DFT results

Q: What does r2SCAN meta-GGA give for Ca4Pt2Pd (R-3m)?
A: The bulk modulus B is 57 GPa.

Q: What does r2SCAN meta-GGA give for Mg5Al2Sn (I4/mcm)?
A: The bulk modulus B is 45 GPa.